Formula	Symmetry	Theory	Remark	Result
Pt5Ga	C2/m	r2SCAN	-	volume of the unit cell 181.3 Å³; number of formula units Z 2
Na<sub>3</sub>Tl<sub>3</sub>CoF<sub>8</sub>	No. 166	r2SCAN+U	-	volume of the unit cell (hexagonal axes, 45 atoms) 747.4 Å³
Ga4Se3STe2	Cm	PBEsol	-	volume of the unit cell 548.3 Å³; number of formula units Z 2
Tl<sub>2</sub>AgGeCl<sub>5</sub>	No. 36	r2SCAN+rVV10	-	volume of the unit cell (36 atoms) 971.6 Å³
KSrRhF<sub>6</sub>	No. 149	r2SCAN	-	volume of the unit cell 149.2 Å³; number of formula units Z 1; volume per atom 16.58 Å³
tetragonal thallium monoselenide	-	PBEsol	-	volume of the unit cell (16 atoms) 439.6 Å³
La<sub>4</sub>CoCl<sub>5</sub>	No. 12	HSE06	-	volume of the unit cell (20 atoms) 650.9 Å³; volume per atom 32.54 Å³
MnZnSe<sub>2</sub>	No. 160	MACE-MPA-0 (machine-learned potential)	not the ground state	volume of the unit cell (hexagonal axes) 299.0 Å³; number of atoms in the cell 12
kyawthuite (bismuth antimonate)	-	PBE+D3	-	volume of the unit cell (24 atoms) 317.3 Å³; volume per atom 13.22 Å³
Au5Ga3	P4/mmm	MACE-MPA-0 (machine-learned potential)	-	volume of the unit cell 143.8 Å³; number of formula units Z 1
cubic lithium sulphide	-	PET-OMat-S+D3(BJ) (machine-learned potential)	-	volume of the unit cell (Z = 4) 171.8 Å³
K<sub>2</sub>CaMnV<sub>2</sub>O<sub>8</sub>	No. 164	PBEsol	-	volume of the unit cell (14 atoms) 188.9 Å³